We ran DFT (PBE) on FeVO4 (F-43m) and found that its net magnetic moment is 0.00 μB/formula unit.